DFT results

Crystal & Space group & Method & Result \\
\hline
ScTaO$_{4}$ & P2$_{1}$ & SevenNet-0+D3(BJ) (machine-learned potential) & volume of the unit cell 131.1 Å³; number of formula units Z 2 \\
Ac$_{4}$B$_{4}$Br$_{5}$ & C2/m & r2SCAN+rVV10 & volume of the unit cell 669.2 Å³; number of atoms in the cell 26; volume per atom 25.74 Å³ \\
Sc$_{4}$C & P-3m1 & r2SCAN & volume of the unit cell (Z = 1) 105.1 Å³; volume per atom 21.02 Å³ \\
KGdAc$_{2}$O$_{4}$I$_{2}$ & P4/mmm & r2SCAN+rVV10 & volume of the unit cell (10 atoms) 243.2 Å³ \\
K$_{2}$VO$_{3}$ & Cmcm & PBE+U & volume of the unit cell 390.7 Å³; number of formula units Z 4 \\
HfVO$_{4}$ & Pc & PBEsol & volume of the unit cell 131.7 Å³; number of formula units Z 2; volume per atom 10.98 Å³ \\
Cd$_{2}$ZnS$_{3}$ & Cc & r2SCAN & volume of the unit cell 559.0 Å³; number of formula units Z 4 \\
BaHfF$_{6}$ & Cmme & r2SCAN & volume of the unit cell 475.2 Å³; number of atoms in the cell 32 \\